DFT results

tetragonal LaPdGa2Al4 (space group P4/mmm, #123), Cu on the Pd site, 1 in 4 by PBEsol => density of states within about 0.4 eV of the Fermi level 0.237 states/eV per atom
monoclinic SrCaN4 (space group C2, #5), Ba on the Sr site, 1 in 4 by optB88-vdW => density of states within about 0.4 eV of the Fermi level 0.454 states/eV per atom
BaSi6 (space group Cmcm), neutral Si interstitial, 28-atom cell by PBEsol (remark: doubtful: it relaxed to a cell whose proportions differ from the given one's by over 8%) => density of states within about 0.4 eV of the Fermi level 0.352 states/eV per atom
orthorhombic Pt3Cu2Al (space group Cmmm, #65) by LDA => density of states within about 0.4 eV of the Fermi level 0.370 states/eV per atom
monoclinic Ge6Si5C3 (space group Cm, #8), +1% uniaxial strain along [001] by r2SCAN => density of states within about 0.4 eV of the Fermi level 0.056 states/eV per atom, energy relative to the unstrained cell 0.834 meV/atom, uniaxial stress, positive in tension 1.678 GPa
monoclinic Mg3Zn3GeSe8 (space group C2/m, #12) by LDA => density of states within about 0.4 eV of the Fermi level 0.279 states/eV per atom
CrRh (space group P4/mmm) by LAK => density of states within about 0.4 eV of the Fermi level 0.916 states/eV per atom
hexagonal ScTi2B6 (space group P6/mmm, #191), on the lattice of ScV2B6 by PBEsol => density of states within about 0.4 eV of the Fermi level 0.184 states/eV per atom, shear modulus (Hill average) 293.7 GPa, Young's modulus (Hill average) 667.8 GPa, elastic constant C11 734.6 GPa, elastic constant C12 83.85 GPa, elastic constant C13 147.4 GPa
Hf3AlN (space group Cmcm), Ru substituting for Hf (15-fold site), 1 in 18 by TASK => density of states within about 0.4 eV of the Fermi level 0.413 states/eV per atom
monoclinic Ta8Nb2Pd (space group C2/m, #12), -0.8% uniaxial strain along [010] by r2SCAN => density of states within about 0.4 eV of the Fermi level 0.915 states/eV per atom, energy relative to the unstrained cell 0.586 meV/atom, uniaxial stress, positive in tension -1.324 GPa
hexagonal Ta2V3Rh (space group P6_3/mmc, #194), Ti on the Ta site, 1 in 12 by BEEF-vdW => density of states within about 0.4 eV of the Fermi level 0.999 states/eV per atom
hexagonal WNb5C6 (space group P-6m2, #187) by HSE06 => density of states within about 0.4 eV of the Fermi level 0.539 states/eV per atom
tetragonal Ba2AgGa4Ge3 (space group P-4m2, #115), neutral native Ga interstitial, 30-atom cell by LDA => density of states within about 0.4 eV of the Fermi level 0.343 states/eV per atom
hexagonal BaAuCu (space group P-6m2, #187), Ag on the Au site, 1 in 8 by SG4 (remark: doubtful) => density of states within about 0.4 eV of the Fermi level 0.405 states/eV per atom
orthorhombic Pd8Zn2As (space group Immm, #71) by PBEsol => density of states within about 0.4 eV of the Fermi level 0.483 states/eV per atom
monoclinic InAl3B4As8 (space group Cm, #8), neutral As-on-B antisite (site 2 of 4), 48-atom cell by r2SCAN => density of states within about 0.4 eV of the Fermi level 0.088 states/eV per atom